Calculated properties

orthorhombic ordered RbLiTe0.5Se0.5 (Imma), uniaxially strained by +2% along [001] by PET-OMat-S (machine-learned potential) → V/N 30.6 Å³/atom
monoclinic Li2ZrO3, holes in the valence band by HSE06 + SOC → absolute Seebeck coefficient S(T = 300 K) at doping level N = 1e+18 cm⁻³ 653 μV K⁻¹, absolute Seebeck coefficient S(T = 300 K) at doping level N = 1e+19 cm⁻³ 456 μV K⁻¹, absolute Seebeck coefficient S(T = 300 K) at doping level N = 1e+20 cm⁻³ 268 μV K⁻¹, absolute Seebeck coefficient S(T = 300 K) at doping level N = 1e+21 cm⁻³ 136 μV K⁻¹
tetragonal HfTiRe (P4/nmm) by r2SCAN → density 12.93 g/cm³, decomposition energy (negative if stable) 115 meV atom⁻¹, total density of states (TDOS) at EF 0.83 per eV per atom
tetragonal CoAu3 (P4/mmm) by LDA (remark: not the ground state) → N(E) within ~0.2 eV of EF 1.104 states/eV per atom, mean carrier speed at the Fermi energy 2.912 10⁵ m/s, electron spin polarization in an energy window around EF -70.31 %, maximum local spin moment 1.578 μ_B
P6/mmm NbAu2(11-20) on P42/nmc ZrO2(001) by r2SCAN+rVV10 → shortest interatomic distance across the interface 1.91 Å, interfacial dipole 0.491 eV
tetragonal TiTa5Mn4 (P4/mmm) by r2SCAN → unscreened intraband plasma energy 4.06 eV, smallest eigenvalue of the unscreened plasma frequency tensor 2.91 eV, lowest plasmon excitation energy 21.15 eV, opaque-surface solar absorptance α_sol 42 %, visible light transmission (VLT) through a 10 nm film 14 %, hyperbolic spectral bandwidth Δ(ħω) 0.00 eV
RhNbO4 (P2/c) by r2SCAN → Rh rms displacement from equilibrium along a, ⟨u_a²⟩^(1/2), at 298 K 0.056 Å, Rh rms displacement from equilibrium along b, ⟨u_b²⟩^(1/2), at 298 K 0.054 Å, rms thermal displacement of Rh atoms parallel to c at 298 K 0.051 Å, Nb rms displacement from equilibrium along a, ⟨u_a²⟩^(1/2), at 298 K 0.066 Å, Nb rms displacement from equilibrium along b, ⟨u_b²⟩^(1/2), at 298 K 0.064 Å, rms thermal displacement of Nb atoms parallel to c at 298 K 0.059 Å
Cu3Au-type PtCu3, uniaxially strained by +1.5% along [110] by r2SCAN-L → N(E) within ~0.2 eV of EF 0.421 states/eV per atom